{"compound": "Pt9In2Pb", "space_group": "P4/mmm", "method": "r2SCAN", "net magnetic moment [μB/formula unit]": 0.00}
{"compound": "CaLaSn2", "space_group": "Pmmn", "method": "r2SCAN", "total magnetic moment [μB/formula unit]": 0.00}
{"compound": "ThNi5", "space_group": "P6/mmm", "method": "r2SCAN", "net moment [μB/formula unit]": 1.35}
{"compound": "Co3Ga2Nd", "space_group": "Cmmm", "method": "r2SCAN", "remark": "4f moments left out", "net magnetic moment [μB/formula unit]": 0.00}
{"compound": "Cl3Fe2P3Sb2", "space_group": "Pmm2", "method": "rSCAN", "remark": "another spin order may be lower", "total magnetic moment [μB/formula unit]": 5.37}
{"compound": "Br5Cs3Hg", "space_group": "I4/mcm", "method": "r²SCAN+rVV10", "total magnetic moment per formula unit [Bohr magnetons]": 0.00}
{"compound": "GdWN3", "space_group": "Pna21", "method": "r2SCAN", "net magnetic moment [μB per formula unit]": 0.00}
{"compound": "Ga5Ge", "space_group": "Cmmm", "method": "r2SCAN", "magnetic moment [μB per formula unit]": 0.00}
{"compound": "K2P4S11", "space_group": "C2", "method": "r²SCAN+rVV10", "net magnetic moment [μB/formula unit]": 0.00}
{"compound": "CsMnO2", "space_group": "C2/c", "method": "r²SCAN+U", "total magnetic moment per formula unit [μB]": 0.00}
{"compound": "CuK2O2", "space_group": "Cmmm", "method": "r²SCAN+rVV10", "magnetic moment [μB/formula unit]": 0.00}
{"compound": "F11MnSn2", "space_group": "C2", "method": "r²SCAN+U", "total spin moment [μB per formula unit]": 4.00}
{"compound": "Re3Se4Cl", "space_group": "P-1", "method": "r²SCAN+rVV10", "total magnetic moment per formula unit [μB]": 0.00}
{"compound": "CrMoN2", "space_group": "P4/mmm", "method": "PBEsol", "remark": "another spin order may be lower", "magnetic moment per formula unit [μB]": 1.84}
{"compound": "Hg4O25Ta4Ti6", "space_group": "P2", "method": "r²SCAN+U", "magnetic moment per formula unit [μB]": 0.00}
{"compound": "LaSc2O4", "space_group": "R-3m", "method": "r2SCAN", "total magnetic moment per formula unit [Bohr magnetons]": 0.00}